Computed values

[HSE06 + SOC] yttrium pyrogermanate (Y2Ge2O7) (C2/m), conduction-band electrons: highest power factor over relaxation time (300 K) = 2.8 ×10¹⁰ W/(m K² s), highest power factor over relaxation time (600 K) = 7.7 ×10¹⁰ W/(m K² s), highest power factor over relaxation time (900 K) = 14 ×10¹⁰ W/(m K² s)
[r2SCAN] B2AsN (P-4m2), at 4 GPa: lowest optical phonon at the zone centre (negative if imaginary) = 325.3 cm⁻¹
[r2SCAN+U] cobalt hydroxyarsenate (Co2(AsO4)(OH)) (Pnnm): mean Bader basin volume (Co) = 10.0 Å³, mean Bader basin volume (H) = 3.0 Å³, mean Bader basin volume (As) = 7.7 Å³, mean Bader basin volume (O) = 14.6 Å³
[r2SCAN+U] Ca4Mg3FeSi8O24 (P1): field gradient Vzz (Fe) = 19.1 ×10²¹ V/m², field gradient's asymmetry (Fe) = 0.14
[r2SCAN+rVV10] Cs3Ta2Ni3S8 (C2): electron density of states mass = 5.3 m_e, effective density of conduction states at 300 K = 3e+20 per cm³, distance to the next conduction band of its spin = 0.09 eV, distance to the conduction bottom of the other spin = 1.47 eV, hole mass = 8.8 m_e, hole density of states mass = 5.1 m_e
[r2SCAN+rVV10] PdC (F-43m): density = 7.73 g/cm³, energy above competing phases = 1226 meV/atom, cohesive energy = 4.85 eV/atom, states at Fermi level = 0.45 per eV per atom
[r2SCAN+U] Ni2AlO4 (Imma): states at the Fermi level = 0.17 per eV per atom
[r2SCAN with HSE06 band edges] Ca3Ge2As4 (P2_1/c), N at the As position, site 4e at 0.03 0.69 0.22, in the growth that favours it most: formation energy with Fermi level in mid gap = 1.57 eV
[r2SCAN] ScCu5Zn2 (P4/mmm): interband ε2 (3 eV) = 12, interband ε2 (5 eV) = 5.4
[r2SCAN] Sr5Zn2Sn5 (C2/m): nearest neighbours (Zn–Sn) = 2.69 Å, nearest neighbours (Sn–Sn) = 3.35 Å, nearest neighbours (Sr–Sn) = 3.38 Å, nearest neighbours (Sr–Zn) = 3.38 Å
[r2SCAN] Ba2AgIrO6 (Fm-3m): permittivity at 633 nm (ε1) = 5.2, permittivity at 633 nm (ε2) = 3.9
[LDA] LaBr2 (R3m), +2.4% biaxial strain in the (0001) plane (remark: doubtful: the average over energy may be far from the value at the Fermi level itself, and can even change the other way): density of states within about 0.2 eV of the Fermi level = 1.541 states/eV per atom
[r2SCAN] Ba3Sn4Ge2 (C2/m): bulk modulus = 40 GPa
[HSE06] Ca2MnBr6 (P-31m): sizes of the largest moments within atomic spheres (Mn) = 4.58 μB
[HSE06] wurtzite aluminum nitride, C–Si complex (C_N–Si_Al): binding energy (positive if they attract) (C_N(+1) + Si_Al(+1) → C_N–Si_Al(+2)) = -0.16 eV, binding energy (positive if they attract) (C_N(0) + Si_Al(+1) → C_N–Si_Al(+1)) = 0.49 eV, binding energy (positive if they attract) (C_N(-1) + Si_Al(+1) → C_N–Si_Al(0)) = 1.24 eV
[r2SCAN+rVV10 shifted to the HSE06 gap] Nb3TeI7 (P63mc): refractive index at long wavelengths = 2.96, electronic permittivity = 8.75, refractive index at 589 nm = 3.23, birefringence at long wavelengths = 0.230, birefringence at 589 nm = 0.886, onset of direct absorption at 1 per μm = 1.31 eV
[HSE06] AgBi3O6 (P2/m) (remark: without LO-TO splitting): highest zone-center phonon frequency = 594 cm-1
[r2SCAN] La3Ir3Si2 (Pnma): states at Fermi level with spin-orbit coupling = 0.63 per eV per atom, cohesive energy with spin-orbit coupling = 6.00 eV/atom
[r2SCAN] Ba2CaTaO6 (C2/m): net magnetic moment = 0.1 μB/atom
[PBEsol+DMFT] Y5Nb2O12 (C2/m), -2% biaxial strain in the (001) plane: largest lasting moment of a d shell in the paramagnet = 0.073 μB, largest instantaneous moment of a d shell = 1.414 μB, mass enhancement of the quasiparticles = 1.143
[r2SCAN] K2ZnGe2O6 (C222_1): shear modulus = 23.3 GPa, Young's modulus = 60.4 GPa, Poisson ratio = 0.29, density = 3.78 g/cm³, hydrostatic bulk modulus = 45.8 GPa, universal anisotropy index = 0.86
[r2SCAN+rVV10] C7H7N5O3 (P-1): nearest neighbours (H–O) = 0.98 Å, nearest neighbours (H–N) = 1.03 Å, nearest neighbours (C–H) = 1.08 Å, nearest neighbours (C–O) = 1.23 Å, nearest neighbours (C–N) = 1.31 Å
[r2SCAN] UNi2As2 (P4/nmm): net magnetic moment = 0.0 μB/atom
[r2SCAN with HSE06 band edges] argyrodite (Ag8GeS6), S-on-Ge antisite defect (remark: further charges may be stable): transition level above valence band (+2/+1) = 0.37 eV, transition level below conduction band (+2/+1) = 1.17 eV, transition level above valence band (+1/0) = 0.60 eV, transition level below conduction band (+1/0) = 0.93 eV